GaAlSb2 (space group P-4m2) was studied in r2SCAN + spin-orbit coupling (remark: The undoped crystal's own electrons and holes change the coefficient by 10 μV/K or more up to 10¹⁸ per cm³ at 600 K and up to 10¹⁹ at 900 K, and the second set's often at heavier doping and lower temperature too. Those values hang on the gap, and on giving electrons and holes the same relaxation time. r2SCAN usually makes a gap too narrow. HSE06 gives these bands a gap of 0.86 eV), where its intrinsic σ/τ along the a axis at 300 K equals 2.8e-05 ×10¹⁸ per Ω m s, its intrinsic σ/τ along the a axis at 600 K equals 0.018 ×10¹⁸ per Ω m s, its intrinsic σ/τ along the a axis at 900 K equals 0.21 ×10¹⁸ per Ω m s, its conductivity-to-relaxation-time ratio (undoped, c direction, 300 K) equals 2.8e-05 ×10¹⁸ per Ω m s, its conductivity-to-relaxation-time ratio (undoped, c direction, 600 K) equals 0.018 ×10¹⁸ per Ω m s and its conductivity-to-relaxation-time ratio (undoped, c direction, 900 K) equals 0.20 ×10¹⁸ per Ω m s.
BiCuSCl2 (space group Cmcm) was studied in r2SCAN + spin-orbit coupling (remark: The undoped crystal's own electrons and holes change the coefficient by 10 μV/K or more up to 10¹⁹ per cm³ at 600 K and up to 10²⁰ at 900 K, and the second set's often at heavier doping and lower temperature too. Those values, of which some even have their sign reversed, hang on the gap, and on giving electrons and holes the same relaxation time. r2SCAN usually makes a gap too narrow. HSE06 gives these bands a gap of 1.26 eV), where its intrinsic σ/τ along the a axis at 300 K equals 0.0012 ×10¹⁸ per Ω m s, its intrinsic σ/τ along the a axis at 600 K equals 0.28 ×10¹⁸ per Ω m s, its intrinsic σ/τ along the a axis at 900 K equals 2.0 ×10¹⁸ per Ω m s, its undoped electrical conductivity over relaxation time along the b axis at 300 K equals 0.00024 ×10¹⁸ per Ω m s, its undoped electrical conductivity over relaxation time along the b axis at 600 K equals 0.045 ×10¹⁸ per Ω m s and its undoped electrical conductivity over relaxation time along the b axis at 900 K equals 0.30 ×10¹⁸ per Ω m s.
CdGa4As4S (space group R3m) was studied in r2SCAN + spin-orbit coupling (remark: The undoped crystal's own electrons and holes change the coefficient by 10 μV/K or more up to 10¹⁸ per cm³ at 900 K, and the second set's often at heavier doping and lower temperature too. Those values hang on the gap, and on giving electrons and holes the same relaxation time. r2SCAN usually makes a gap too narrow. HSE06 gives these bands a gap of 1.17 eV), where its intrinsic σ/τ along the a axis at 600 K equals 0.0016 ×10¹⁸ per Ω m s, its intrinsic σ/τ along the a axis at 900 K equals 0.035 ×10¹⁸ per Ω m s, its conductivity-to-relaxation-time ratio (undoped, c direction, 600 K) equals 0.0011 ×10¹⁸ per Ω m s and its conductivity-to-relaxation-time ratio (undoped, c direction, 900 K) equals 0.024 ×10¹⁸ per Ω m s.
Within r2SCAN + spin-orbit coupling, SrAs (space group P-62m) (remark: The undoped crystal's own electrons and holes change the coefficient by 10 μV/K or more up to 10¹⁸ per cm³ at 300 K, up to 10¹⁹ at 600 K and up to 10²⁰ at 900 K, and the second set's often at heavier doping and lower temperature too. Those values, of which some even have their sign reversed, hang on the gap, and on giving electrons and holes the same relaxation time. r2SCAN usually makes a gap too narrow. HSE06 gives these bands a gap of 0.55 eV) is found to have an intrinsic electrical conductivity divided by the relaxation time at 300 K of 0.011 ×10¹⁸ per Ω m s, an intrinsic electrical conductivity divided by the relaxation time at 600 K of 0.39 ×10¹⁸ per Ω m s and an intrinsic electrical conductivity divided by the relaxation time at 900 K of 1.7 ×10¹⁸ per Ω m s.
Ag(XeF2)2(PF6) (space group I4/mcm) was studied in r2SCAN + spin-orbit coupling, where its intrinsic electrical conductivity divided by the relaxation time at 900 K equals 0.00044 ×10¹⁸ per Ω m s.
Within r2SCAN + spin-orbit coupling, WMo3Te6Se2 (space group P-6m2) (remark: The undoped crystal's own electrons and holes change the coefficient by 10 μV/K or more up to 10¹⁹ per cm³ at 600 K and up to 10²⁰ at 900 K, and the second set's often at heavier doping and lower temperature too. Those values, of which some even have their sign reversed, hang on the gap, and on giving electrons and holes the same relaxation time. r2SCAN usually makes a gap too narrow) is found to have an intrinsic electrical conductivity divided by the relaxation time at 300 K of 0.00074 ×10¹⁸ per Ω m s, an intrinsic electrical conductivity divided by the relaxation time at 600 K of 0.11 ×10¹⁸ per Ω m s and an intrinsic electrical conductivity divided by the relaxation time at 900 K of 0.68 ×10¹⁸ per Ω m s.
Within r2SCAN + spin-orbit coupling, Cu2InGaTe4 (space group I-4) (remark: The undoped crystal's own electrons and holes change the coefficient by 10 μV/K or more up to 10¹⁸ per cm³ at 600 K and up to 10¹⁹ at 900 K, and the second set's often at heavier doping and lower temperature too. Those values, of which some even have their sign reversed, hang on the gap, and on giving electrons and holes the same relaxation time. r2SCAN usually makes a gap too narrow. HSE06 gives these bands a gap of 1.00 eV) is found to have an intrinsic electrical conductivity divided by the relaxation time at 300 K of 0.00011 ×10¹⁸ per Ω m s, an intrinsic electrical conductivity divided by the relaxation time at 600 K of 0.027 ×10¹⁸ per Ω m s and an intrinsic electrical conductivity divided by the relaxation time at 900 K of 0.23 ×10¹⁸ per Ω m s.
Within HSE06 + spin-orbit coupling, ZrGeTe4 (space group Cmc21) is found to have an intrinsic σ/τ along the a axis at 300 K of 8.2e-06 ×10¹⁸ per Ω m s, an intrinsic σ/τ along the a axis at 600 K of 0.011 ×10¹⁸ per Ω m s, an intrinsic σ/τ along the a axis at 900 K of 0.18 ×10¹⁸ per Ω m s, an undoped electrical conductivity over relaxation time along the b axis at 300 K of 4.9e-06 ×10¹⁸ per Ω m s, an undoped electrical conductivity over relaxation time along the b axis at 600 K of 0.0058 ×10¹⁸ per Ω m s and an undoped electrical conductivity over relaxation time along the b axis at 900 K of 0.076 ×10¹⁸ per Ω m s.
Within r2SCAN + spin-orbit coupling, Mo3Te2S4 (space group P3m1) (remark: The undoped crystal's own electrons and holes change the coefficient by 10 μV/K or more up to 10²⁰ per cm³ at 300 K, up to 10²¹ at 600 K and up to 10²¹ at 900 K, and the second set's often at heavier doping and lower temperature too. Those values, of which some even have their sign reversed, hang on the overlap, and on giving electrons and holes the same relaxation time. r2SCAN can close a real gap. HSE06 gives these bands no gap) is found to have an intrinsic σ/τ along the a axis at 300 K of 21 ×10¹⁸ per Ω m s, an intrinsic σ/τ along the a axis at 600 K of 27 ×10¹⁸ per Ω m s and an intrinsic σ/τ along the a axis at 900 K of 32 ×10¹⁸ per Ω m s.
Within r2SCAN + spin-orbit coupling, ZrPdSn (space group F-43m) (remark: The undoped crystal's own electrons and holes change the coefficient by 10 μV/K or more up to 10¹⁹ per cm³ at 600 K and up to 10²⁰ at 900 K, and the second set's often at heavier doping and lower temperature too. Those values, of which some even have their sign reversed, hang on the gap, and on giving electrons and holes the same relaxation time. HSE06 gives these bands a gap of 0.63 eV) is found to have an intrinsic electrical conductivity divided by the relaxation time at 300 K of 0.00014 ×10¹⁸ per Ω m s, an intrinsic electrical conductivity divided by the relaxation time at 600 K of 0.069 ×10¹⁸ per Ω m s and an intrinsic electrical conductivity divided by the relaxation time at 900 K of 0.70 ×10¹⁸ per Ω m s.
Within r2SCAN + spin-orbit coupling, hexagonal Al4SiC4 is found to have an intrinsic electrical conductivity divided by the relaxation time at 900 K of 0.0020 ×10¹⁸ per Ω m s.
Within r2SCAN + spin-orbit coupling, La4TiO4Se4 (space group C2/m) (remark: The undoped crystal's own electrons and holes change the coefficient by 10 μV/K or more up to 10¹⁸ per cm³ at 600 K and up to 10¹⁹ at 900 K, and the second set's often at heavier doping and lower temperature too. Those values, of which some even have their sign reversed, hang on the gap, and on giving electrons and holes the same relaxation time. r2SCAN usually makes a gap too narrow. HSE06 gives these bands a gap of 1.42 eV) is found to have an intrinsic electrical conductivity divided by the relaxation time at 600 K of 0.0078 ×10¹⁸ per Ω m s and an intrinsic electrical conductivity divided by the relaxation time at 900 K of 0.14 ×10¹⁸ per Ω m s.
NbS2Br2 (space group P-1) was studied in r2SCAN + spin-orbit coupling, where its intrinsic electrical conductivity divided by the relaxation time at 900 K equals 0.00031 ×10¹⁸ per Ω m s.
Within HSE06 + spin-orbit coupling, Mg2Ge2As3P (space group C2) is found to have an intrinsic electrical conductivity divided by the relaxation time at 900 K of 8.3e-05 ×10¹⁸ per Ω m s.
Within HSE06 + spin-orbit coupling, InSbTe3 (space group R3m) is found to have an intrinsic σ/τ along the a axis at 300 K of 0.25 ×10¹⁸ per Ω m s, an intrinsic σ/τ along the a axis at 600 K of 2.1 ×10¹⁸ per Ω m s, an intrinsic σ/τ along the a axis at 900 K of 5.7 ×10¹⁸ per Ω m s, a conductivity-to-relaxation-time ratio (undoped, c direction, 300 K) of 0.26 ×10¹⁸ per Ω m s, a conductivity-to-relaxation-time ratio (undoped, c direction, 600 K) of 2.0 ×10¹⁸ per Ω m s and a conductivity-to-relaxation-time ratio (undoped, c direction, 900 K) of 5.2 ×10¹⁸ per Ω m s.
InGaN2 (space group Pmc21) was studied in r2SCAN + spin-orbit coupling (remark: The undoped crystal's own electrons and holes change the coefficient by 10 μV/K or more up to 10¹⁸ per cm³ at 900 K, and the second set's often at heavier doping and lower temperature too. Those values hang on the gap, and on giving electrons and holes the same relaxation time. r2SCAN usually makes a gap too narrow. HSE06 gives these bands a gap of 1.60 eV), where its intrinsic electrical conductivity divided by the relaxation time at 600 K equals 0.0012 ×10¹⁸ per Ω m s and its intrinsic electrical conductivity divided by the relaxation time at 900 K equals 0.037 ×10¹⁸ per Ω m s.
Within HSE06 + spin-orbit coupling, NbO2I (space group Pnma) is found to have an intrinsic electrical conductivity divided by the relaxation time at 900 K of 0.00030 ×10¹⁸ per Ω m s.
Within r2SCAN + spin-orbit coupling, Ba2Zn2P2O (space group C2/m) (remark: The undoped crystal's own electrons and holes change the coefficient by 10 μV/K or more up to 10¹⁸ per cm³ at 900 K, and the second set's often at heavier doping and lower temperature too. Those values hang on the gap, and on giving electrons and holes the same relaxation time. r2SCAN usually makes a gap too narrow. HSE06 gives these bands a gap of 1.61 eV) is found to have an intrinsic electrical conductivity divided by the relaxation time at 600 K of 6e-05 ×10¹⁸ per Ω m s and an intrinsic electrical conductivity divided by the relaxation time at 900 K of 0.0056 ×10¹⁸ per Ω m s.
Within r2SCAN + spin-orbit coupling, Sr3Zn2P4 (space group C2/m) (remark: The undoped crystal's own electrons and holes change the coefficient by 10 μV/K or more up to 10²⁰ per cm³ at 300 K, up to 10²⁰ at 600 K and up to 10²⁰ at 900 K, and the second set's often at heavier doping and lower temperature too. Those values, of which some even have their sign reversed, hang on the overlap, and on giving electrons and holes the same relaxation time. r2SCAN can close a real gap. HSE06 gives these bands a gap of 0.26 eV) is found to have a smallest eigenvalue of the σ/τ tensor at zero doping and 300 K of 0.69 ×10¹⁸ per Ω m s, a smallest eigenvalue of the σ/τ tensor at zero doping and 600 K of 0.71 ×10¹⁸ per Ω m s and a smallest eigenvalue of the σ/τ tensor at zero doping and 900 K of 0.72 ×10¹⁸ per Ω m s.
CaLa2Ta2N6 (space group I4/mmm) was studied in r2SCAN + spin-orbit coupling (remark: The undoped crystal's own electrons and holes change the coefficient by 10 μV/K or more up to 10¹⁸ per cm³ at 300 K, up to 10¹⁹ at 600 K and up to 10²⁰ at 900 K, and the second set's often at heavier doping and lower temperature too. Those values, of which some even have their sign reversed, hang on the gap, and on giving electrons and holes the same relaxation time. r2SCAN usually makes a gap too narrow. HSE06 gives these bands a gap of 0.78 eV), where its intrinsic electrical conductivity divided by the relaxation time at 300 K equals 0.015 ×10¹⁸ per Ω m s, its intrinsic electrical conductivity divided by the relaxation time at 600 K equals 0.53 ×10¹⁸ per Ω m s and its intrinsic electrical conductivity divided by the relaxation time at 900 K equals 2.1 ×10¹⁸ per Ω m s.
Within r2SCAN + spin-orbit coupling, palladium(II) selenite (space group C2/m) (remark: The undoped crystal's own electrons and holes change the coefficient by 10 μV/K or more up to 10¹⁸ per cm³ at 600 K and up to 10¹⁹ at 900 K, and the second set's often at heavier doping and lower temperature too. Those values, of which some even have their sign reversed, hang on the gap, and on giving electrons and holes the same relaxation time. r2SCAN usually makes a gap too narrow. HSE06 gives these bands a gap of 2.18 eV) is found to have a σ/τ in the direction of maximum conductivity at zero doping and T = 600 K of 0.017 ×10¹⁸ per Ω m s, a σ/τ in the direction of maximum conductivity at zero doping and T = 900 K of 0.28 ×10¹⁸ per Ω m s, an undoped electrical conductivity over relaxation time along the second principal axis at 600 K of 0.014 ×10¹⁸ per Ω m s, an undoped electrical conductivity over relaxation time along the second principal axis at 900 K of 0.23 ×10¹⁸ per Ω m s, a smallest eigenvalue of the σ/τ tensor at zero doping and 600 K of 0.0017 ×10¹⁸ per Ω m s and a smallest eigenvalue of the σ/τ tensor at zero doping and 900 K of 0.025 ×10¹⁸ per Ω m s.
Within r2SCAN + spin-orbit coupling, As2SeS2 (space group R-3m) (remark: The undoped crystal's own electrons and holes change the coefficient by 10 μV/K or more up to 10¹⁹ per cm³ at 900 K, and the second set's often at heavier doping and lower temperature too. Those values hang on the gap, and on giving electrons and holes the same relaxation time. r2SCAN usually makes a gap too narrow. HSE06 gives these bands a gap of 1.16 eV) is found to have an intrinsic σ/τ along the a axis at 600 K of 0.0053 ×10¹⁸ per Ω m s, an intrinsic σ/τ along the a axis at 900 K of 0.15 ×10¹⁸ per Ω m s, a conductivity-to-relaxation-time ratio (undoped, c direction, 600 K) of 0.0019 ×10¹⁸ per Ω m s and a conductivity-to-relaxation-time ratio (undoped, c direction, 900 K) of 0.055 ×10¹⁸ per Ω m s.
Within r2SCAN + spin-orbit coupling, CuGa2AsTe2 (space group I-4m2) (remark: The undoped crystal's own electrons and holes change the coefficient by 10 μV/K or more up to 10¹⁹ per cm³ at 600 K and up to 10¹⁹ at 900 K, and the second set's often at heavier doping and lower temperature too. Those values, of which some even have their sign reversed, hang on the gap, and on giving electrons and holes the same relaxation time. r2SCAN usually makes a gap too narrow. HSE06 gives these bands a gap of 0.77 eV) is found to have an intrinsic electrical conductivity divided by the relaxation time at 600 K of 0.14 ×10¹⁸ per Ω m s and an intrinsic electrical conductivity divided by the relaxation time at 900 K of 0.88 ×10¹⁸ per Ω m s.
Within r2SCAN + spin-orbit coupling, SrWON2 (space group P1) (remark: The undoped crystal's own electrons and holes change the coefficient by 10 μV/K or more up to 10¹⁹ per cm³ at 900 K, and the second set's often at heavier doping and lower temperature too. Those values hang on the gap, and on giving electrons and holes the same relaxation time. r2SCAN usually makes a gap too narrow. HSE06 gives these bands a gap of 1.41 eV) is found to have an intrinsic electrical conductivity divided by the relaxation time at 600 K of 0.0033 ×10¹⁸ per Ω m s and an intrinsic electrical conductivity divided by the relaxation time at 900 K of 0.085 ×10¹⁸ per Ω m s.
Within HSE06 + spin-orbit coupling, Cu2ZrTeS2 (space group C2/m) is found to have a smallest eigenvalue of the σ/τ tensor at zero doping and 300 K of 1.6e-06 ×10¹⁸ per Ω m s, a smallest eigenvalue of the σ/τ tensor at zero doping and 600 K of 0.0022 ×10¹⁸ per Ω m s and a smallest eigenvalue of the σ/τ tensor at zero doping and 900 K of 0.028 ×10¹⁸ per Ω m s.
stannous oxide (space group Pmn21) was studied in r2SCAN + spin-orbit coupling, where its intrinsic σ/τ along the a axis at 900 K equals 0.00045 ×10¹⁸ per Ω m s, its undoped electrical conductivity over relaxation time along the b axis at 900 K equals 0.00034 ×10¹⁸ per Ω m s and its conductivity-to-relaxation-time ratio (undoped, c direction, 900 K) equals 0.00022 ×10¹⁸ per Ω m s.
Within r2SCAN + spin-orbit coupling, Ag5(PO4)Te (space group P4/nmm) (remark: The undoped crystal's own electrons and holes change the coefficient by 10 μV/K or more up to 10¹⁹ per cm³ at 900 K, and the second set's often at heavier doping and lower temperature too. Those values hang on the gap, and on giving electrons and holes the same relaxation time. r2SCAN usually makes a gap too narrow. HSE06 gives these bands a gap of 1.37 eV) is found to have an intrinsic electrical conductivity divided by the relaxation time at 600 K of 0.0054 ×10¹⁸ per Ω m s and an intrinsic electrical conductivity divided by the relaxation time at 900 K of 0.10 ×10¹⁸ per Ω m s.
Within r2SCAN + spin-orbit coupling, Sr3As4 (space group Fdd2) (remark: The undoped crystal's own electrons and holes change the coefficient by 10 μV/K or more up to 10¹⁸ per cm³ at 600 K and up to 10¹⁹ at 900 K, and the second set's often at heavier doping and lower temperature too. Those values, of which some even have their sign reversed, hang on the gap, and on giving electrons and holes the same relaxation time. r2SCAN usually makes a gap too narrow. HSE06 gives these bands a gap of 1.12 eV) is found to have an intrinsic electrical conductivity divided by the relaxation time at 600 K of 0.0028 ×10¹⁸ per Ω m s and an intrinsic electrical conductivity divided by the relaxation time at 900 K of 0.075 ×10¹⁸ per Ω m s.
Within HSE06 + spin-orbit coupling, YAgSi (space group P-62m) is found to have an intrinsic electrical conductivity divided by the relaxation time at 300 K of 31 ×10¹⁸ per Ω m s, an intrinsic electrical conductivity divided by the relaxation time at 600 K of 35 ×10¹⁸ per Ω m s and an intrinsic electrical conductivity divided by the relaxation time at 900 K of 41 ×10¹⁸ per Ω m s.
Within r2SCAN + spin-orbit coupling, AgAs2 (space group P21/c) (remark: The undoped crystal's own electrons and holes change the coefficient by 10 μV/K or more up to 10¹⁸ per cm³ at 600 K and up to 10¹⁹ at 900 K, and the second set's often at heavier doping and lower temperature too. Those values, of which some even have their sign reversed, hang on the gap, and on giving electrons and holes the same relaxation time. r2SCAN usually makes a gap too narrow. HSE06 gives these bands a gap of 0.95 eV) is found to have an intrinsic electrical conductivity divided by the relaxation time at 300 K of 4e-05 ×10¹⁸ per Ω m s, an intrinsic electrical conductivity divided by the relaxation time at 600 K of 0.033 ×10¹⁸ per Ω m s and an intrinsic electrical conductivity divided by the relaxation time at 900 K of 0.45 ×10¹⁸ per Ω m s.
Zr2Pt2InSb (space group I-42d) was studied in r2SCAN + spin-orbit coupling (remark: The undoped crystal's own electrons and holes change the coefficient by 10 μV/K or more up to 10¹⁹ per cm³ at 900 K, and the second set's often at heavier doping and lower temperature too. Those values hang on the gap, and on giving electrons and holes the same relaxation time. HSE06 gives these bands a gap of 1.16 eV), where its intrinsic electrical conductivity divided by the relaxation time at 600 K equals 0.00083 ×10¹⁸ per Ω m s and its intrinsic electrical conductivity divided by the relaxation time at 900 K equals 0.033 ×10¹⁸ per Ω m s.
Within r2SCAN + spin-orbit coupling, BiSb3S6 (space group P21/m) (remark: The undoped crystal's own electrons and holes change the coefficient by 10 μV/K or more up to 10¹⁹ per cm³ at 900 K, and the second set's often at heavier doping and lower temperature too. Those values hang on the gap, and on giving electrons and holes the same relaxation time. r2SCAN usually makes a gap too narrow. HSE06 gives these bands a gap of 1.24 eV) is found to have a σ/τ in the direction of maximum conductivity at zero doping and T = 600 K of 0.0021 ×10¹⁸ per Ω m s, a σ/τ in the direction of maximum conductivity at zero doping and T = 900 K of 0.061 ×10¹⁸ per Ω m s, an undoped electrical conductivity over relaxation time along the second principal axis at 600 K of 0.0011 ×10¹⁸ per Ω m s, an undoped electrical conductivity over relaxation time along the second principal axis at 900 K of 0.027 ×10¹⁸ per Ω m s, a smallest eigenvalue of the σ/τ tensor at zero doping and 600 K of 0.00039 ×10¹⁸ per Ω m s and a smallest eigenvalue of the σ/τ tensor at zero doping and 900 K of 0.010 ×10¹⁸ per Ω m s.